DFT results

| Formula | Symmetry | System | Theory | Result |
|---|---|---|---|---|
| SrCo$_{2}$As$_{2}$ | I4/mmm, No. 139 | - | DFT (r2SCAN) | bulk modulus 75 GPa |
| SrCu$_{2}$SiAs | I4mm, No. 107 | - | PET-OMAD-S (machine-learned potential) | volume 17 Å³/atom |
| Mg$_{2}$HgSe$_{3}$ (010) | Cc, No. 9 | top layer MgHgSe$_{2}$, then Mg$_{2}$Se$_{2}$, from the bulk band edges | hybrid DFT (HSE06) | surface electron affinity 4.4 eV |
| InSiS$_{3}$ | P-31m, No. 162 | valence-band holes | HSE06 + spin-orbit coupling | Seebeck coefficient at 300 K (doping 1e+18 per cm³) 630 μV/K; Seebeck coefficient at 300 K (doping 1e+19 per cm³) 432 μV/K; Seebeck coefficient at 300 K (doping 1e+20 per cm³) 236 μV/K; Seebeck coefficient at 300 K (doping 1e+21 per cm³) 69 μV/K |